Computed values

## Cu<sub>3</sub>Co<sub>3</sub>S<sub>8</sub> [R-3m, No. 166]
hybrid DFT (HSE06) results
calculated electronic band gap: 0.00 eV

## LaY(AsO<sub>4</sub>)<sub>2</sub> [I-4, No. 82]
DFT (r2SCAN) results
single-crystal elastic constant C16: 26.7 GPa

## Am2Pd2Zn [Immm]
DFT (r2SCAN) results
electronic DOS at the Fermi energy: 0.62 per eV per atom

## Yb(SeO<sub>3</sub>)F [P2<sub>1</sub>/c, No. 14]
r²SCAN shifted to the HSE06 gap results
refractive index in the long-wavelength limit: 1.80
high-frequency dielectric constant: 3.23
589 nm refractive index: 1.82
long-wavelength refractive-index anisotropy: 0.129
birefringence at a wavelength of 589 nm: 0.133
V<sub>d</sub>: 43

## KAc(CN<sub>2</sub>)<sub>2</sub> [I422, No. 97]
r²SCAN shifted to the HSE06 gap results
ordinary-ray index of refraction at a wavelength of 589 nm: 2.11
n (E ∥ c, λ = 589 nm): 1.81

## Ta<sub>5</sub>Pd [Cmmm, No. 65]
MACE-MPA-0 (machine-learned potential) results
average volume per atom: 17.7 Å³/atom

## K<sub>2</sub>CdSnO<sub>4</sub> [I-4, No. 82]
DFT (LDA) results
formation energy from the elements: -1.71 eV per atom

## Sr2NiZn [R3m]
r²SCAN+rVV10 results
G-modulus: 10.6 GPa
Young's modulus E: 27.9 GPa
Poisson's ratio ν: 0.32
mass density: 4.04 g cm⁻³
bulk modulus: 24.9 GPa
universal anisotropy index A^U: 1.8

## Lu2Sn2O7 [C2/m]
r²SCAN+D3(BJ)-ATM results
lowest Γ-point phonon frequency excluding acoustic modes (imaginary reported as negative): 55.96 cm⁻¹
mean high-frequency relative permittivity: 3.481
directionally averaged long-wavelength refractive index: 1.866

## Cs<sub>4</sub>La<sub>3</sub>PuTe<sub>8</sub> [R-3m, No. 166]
r²SCAN+rVV10 results
valence-band effective DOS at room temperature: 9.1e+19 cm⁻³
ΔE to next VB (same spin): 0.00 eV
depth of the opposite-spin valence-band top below the VBM: 0.40 eV

## Ga<sub>2</sub>AlSb<sub>3</sub> [I-4m2, No. 119], at 600 kelvin
r²SCAN+rVV10 results
median phonon mean free path for heat conduction: 440 nm
median group velocity of heat-carrying phonons: 2.4 km s⁻¹
median lifetime of the phonons responsible for heat conduction: 170 ps

## TiNi<sub>3</sub>Zn<sub>2</sub> [P4/mmm, No. 123]
DFT (r2SCAN) results
titanium 3d occupation number per atom: 3.0
band center ε_3d − E<sub>F</sub> of occupied Ti states: -2.13 eV
nickel 3d occupation number per atom: 9.0
band center ε_3d − E<sub>F</sub> of occupied Ni states: -2.08 eV
zinc 3d occupation number per atom: 10
band center ε_3d − E<sub>F</sub> of occupied Zn states: -7.47 eV

## SrTiAsO [P63mc]
hybrid DFT (HSE06) results
calculated electronic band gap: 0.56 eV

## Li4Si2H [C2/m]
DFT (r2SCAN) results
formation energy from the elements: -0.31 eV per atom

## WBSe [R-3m, No. 166], start: HSE06
G0W0 from HSE06 with spin-orbit coupling results
class margin from G₀W₀ quasiparticle energies: 0.78 eV
E<sub>inv</sub> (G0W0, negative for inverted bands): 0.78 eV

## C16H8Br6IS12 [P-1]
r²SCAN+rVV10 results
visible light transmission (VLT) through a 10 nm film: 89 %
width of the photon-energy range with hyperbolic dispersion: 0.17 eV
average interband dielectric loss factor ε″ over the 800–2500 nm band: 1.4